Task: estimate the r2SCAN+U result for Nb3VO8 (Cm).
Answer: rigidity modulus 53.9 GPa, Young's modulus (Y) 145 GPa, Poisson's ratio ν 0.34, D_calc 4.76 g/cm³, bulk modulus B 147 GPa and universal elastic anisotropy index 1.1